[r²SCAN] Y4Ni3Ge8 (Pmm2): mean atoms-in-molecules (AIM) basin volume for Y = 15.6 Å^3, mean atoms-in-molecules (AIM) basin volume for Ni = 14.4 Å^3, mean atoms-in-molecules (AIM) basin volume for Ge = 21.2 Å^3
[r²SCAN] AgCuAl2S4 (I-42m): mean atoms-in-molecules (AIM) basin volume for Ag = 20.8 Å^3, mean atoms-in-molecules (AIM) basin volume for Cu = 14.1 Å^3, mean atoms-in-molecules (AIM) basin volume for Al = 5.4 Å^3, mean atoms-in-molecules (AIM) basin volume for S = 28.0 Å^3
[r²SCAN] hexagonal CaGa2P2 (No. 194): mean atoms-in-molecules (AIM) basin volume for Ca = 13.5 Å^3, mean atoms-in-molecules (AIM) basin volume for Ga = 17.5 Å^3, mean atoms-in-molecules (AIM) basin volume for P = 28.1 Å^3
[r2SCAN+rVV10] RbAuI2Cl2 (P21/c): mean atoms-in-molecules (AIM) basin volume for Rb = 29.5 Å^3, mean atoms-in-molecules (AIM) basin volume for Au = 25.2 Å^3, mean atoms-in-molecules (AIM) basin volume for I = 45.5 Å^3, mean atoms-in-molecules (AIM) basin volume for Cl = 33.5 Å^3
[r²SCAN] orthorhombic ordered CaAu3Ge0.5Si0.5 (No. 59): mean atoms-in-molecules (AIM) basin volume for Ca = 14.7 Å^3, mean atoms-in-molecules (AIM) basin volume for Au = 25.6 Å^3, mean atoms-in-molecules (AIM) basin volume for Ge = 19.5 Å^3, mean atoms-in-molecules (AIM) basin volume for Si = 12.8 Å^3
[r2SCAN+rVV10] monoclinic C6H5Cl2N (No. 14): mean atoms-in-molecules (AIM) basin volume for C = 9.8 Å^3, mean atoms-in-molecules (AIM) basin volume for H = 5.1 Å^3, mean atoms-in-molecules (AIM) basin volume for N = 15.4 Å^3, mean atoms-in-molecules (AIM) basin volume for Cl = 28.9 Å^3
[r²SCAN] orthorhombic Na2LiUSe4 (No. 69): mean atoms-in-molecules (AIM) basin volume for Na = 9.5 Å^3, mean atoms-in-molecules (AIM) basin volume for Li = 4.1 Å^3, mean atoms-in-molecules (AIM) basin volume for U = 19.9 Å^3, mean atoms-in-molecules (AIM) basin volume for Se = 37.7 Å^3
[r²SCAN] tetragonal ZrNb4Ir5 (No. 123): mean atoms-in-molecules (AIM) basin volume for Zr = 12.6 Å^3, mean atoms-in-molecules (AIM) basin volume for Nb = 12.7 Å^3, mean atoms-in-molecules (AIM) basin volume for Ir = 19.7 Å^3
[r²SCAN] tetragonal Ti5NbRu4 (No. 123): mean atoms-in-molecules (AIM) basin volume for Ti = 9.7 Å^3, mean atoms-in-molecules (AIM) basin volume for Nb = 21.2 Å^3, mean atoms-in-molecules (AIM) basin volume for Ru = 20.1 Å^3
[r²SCAN] cubic Rh4BiSb12 (No. 204): mean atoms-in-molecules (AIM) basin volume for Rh = 19.2 Å^3, mean atoms-in-molecules (AIM) basin volume for Bi = 28.7 Å^3, mean atoms-in-molecules (AIM) basin volume for Sb = 25.6 Å^3
[r²SCAN] tetragonal LaAu2AlSn (No. 129): mean atoms-in-molecules (AIM) basin volume for La = 23.5 Å^3, mean atoms-in-molecules (AIM) basin volume for Au = 29.0 Å^3, mean atoms-in-molecules (AIM) basin volume for Al = 9.2 Å^3, mean atoms-in-molecules (AIM) basin volume for Sn = 21.9 Å^3
[r²SCAN] monoclinic Tb5O4(SeO3)2Cl3 (No. 12): mean atoms-in-molecules (AIM) basin volume for Tb = 14.1 Å^3, mean atoms-in-molecules (AIM) basin volume for Se = 14.7 Å^3, mean atoms-in-molecules (AIM) basin volume for Cl = 30.3 Å^3, mean atoms-in-molecules (AIM) basin volume for O = 13.5 Å^3